First-principles data

Crystal & Space group & Theory & Result \\
\hline
IrPtZn$_4$Si$_2$ & P-6m2 & DFT-r2SCAN & elastic stiffness constant C$_{11}$ 296 GPa; elastic stiffness constant C$_{12}$ 176 GPa; elastic stiffness constant C$_{13}$ 59.1 GPa; elastic stiffness constant C$_{33}$ 271 GPa; elastic stiffness constant C$_{44}$ 41.9 GPa \\
K2YNb5O15 & Cmmm & DFT-r2SCAN & elastic stiffness constant C$_{44}$ 55.0 GPa; elastic stiffness constant C$_{55}$ 74.2 GPa; elastic stiffness constant C$_{66}$ 82.2 GPa \\
CuMg(SeO$_4$)$_2$ & P2$_1$/c & DFT-r2SCAN & elastic stiffness constant C$_{11}$ 96.7 GPa; elastic stiffness constant C$_{12}$ 57.4 GPa; elastic stiffness constant C$_{13}$ 29.9 GPa; elastic stiffness constant C$_{22}$ 153 GPa; elastic stiffness constant C$_{23}$ 42.5 GPa; elastic stiffness constant C$_{33}$ 89.4 GPa \\
Ta$_5$Nb$_5$Si$_6$ & Cm & DFT-r2SCAN & elastic stiffness constant C$_{44}$ 95.7 GPa; elastic stiffness constant C$_{55}$ 138 GPa; elastic stiffness constant C$_{66}$ 94.5 GPa; elastic stiffness constant C$_{15}$ 0.7 GPa; elastic stiffness constant C$_{25}$ 0.2 GPa; elastic stiffness constant C$_{35}$ 1.2 GPa \\
La2Cu2AsO2Te & P4mm & DFT-r2SCAN & elastic stiffness constant C$_{11}$ 150 GPa; elastic stiffness constant C$_{12}$ 48.9 GPa; elastic stiffness constant C$_{13}$ 52.4 GPa; elastic stiffness constant C$_{33}$ 89.3 GPa; elastic stiffness constant C$_{44}$ 37.1 GPa; elastic stiffness constant C$_{66}$ 45.7 GPa \\
Li$_4$SeO$_5$ & C2/c & DFT-r2SCAN & elastic stiffness constant C$_{46}$ -17.6 GPa \\
LaCuAl & P-62m & DFT-r2SCAN & elastic stiffness constant C$_{11}$ 83.8 GPa; elastic stiffness constant C$_{12}$ 33.9 GPa; elastic stiffness constant C$_{13}$ 71.0 GPa; elastic stiffness constant C$_{33}$ 110 GPa; elastic stiffness constant C$_{44}$ 47.1 GPa \\
Sr$_4$GeP$_4$ & P4$_2$/nmc & r²SCAN+rVV10 & elastic stiffness constant C$_{11}$ 92.9 GPa; elastic stiffness constant C$_{12}$ 38.7 GPa; elastic stiffness constant C$_{13}$ 28.8 GPa; elastic stiffness constant C$_{33}$ 89.9 GPa; elastic stiffness constant C$_{44}$ 28.1 GPa; elastic stiffness constant C$_{66}$ 44.4 GPa \\
Y$_2$PdAu & P2$_1$/m & DFT-r2SCAN & elastic stiffness constant C$_{44}$ 37.4 GPa; elastic stiffness constant C$_{55}$ 23.4 GPa; elastic stiffness constant C$_{66}$ 35.4 GPa; elastic stiffness constant C$_{15}$ 5.3 GPa; elastic stiffness constant C$_{25}$ 4.4 GPa; elastic stiffness constant C$_{35}$ 1.0 GPa \\
MgS (magnesium sulfide) & R3m & DFT-r2SCAN & elastic stiffness constant C$_{11}$ 91.2 GPa; elastic stiffness constant C$_{12}$ 49.8 GPa; elastic stiffness constant C$_{13}$ 39.9 GPa; elastic stiffness constant C$_{33}$ 98.4 GPa; elastic stiffness constant C$_{44}$ 18.7 GPa; elastic stiffness constant C$_{14}$ -3.4 GPa \\
HoCuS$_2$ & Pnma & DFT-r2SCAN & elastic stiffness constant C$_{11}$ 116 GPa; elastic stiffness constant C$_{12}$ 48.3 GPa; elastic stiffness constant C$_{13}$ 63.9 GPa; elastic stiffness constant C$_{22}$ 140 GPa; elastic stiffness constant C$_{23}$ 50.6 GPa; elastic stiffness constant C$_{33}$ 140 GPa \\